Simulation summary

According to r2SCAN, cubic Ni8RuS8 (space group Fm-3m) has a local magnetic moment on Ni of 0.23 μB and a local magnetic moment on Ru of -0.05 μB.
According to r2SCAN, NiMn2Te4 (space group Fd-3m) has a local magnetic moment on Ni of -0.83 μB, a local magnetic moment on Mn of 3.92 μB and a local magnetic moment on Te of -0.13 μB.
According to r2SCAN, tetragonal FeNiRh4Ga2 (space group P4/mmm) has a local magnetic moment on Fe of 3.41 μB, a local magnetic moment on Ni of 1.00 μB and a local magnetic moment on Rh of 0.54 μB.